Computed values

1. barium magnesium pyrophosphate (BaMgP2O7) (P2_1/c, monoclinic): r²SCAN electron Frohlich coupling 3.12, electron polaron binding 168 meV, electron polaron mass 1.0 m_e, mean longitudinal polar phonon 52 meV
2. Hg2Nb2O7 pyrochlore: r2SCANh volume 13.0 Å³/atom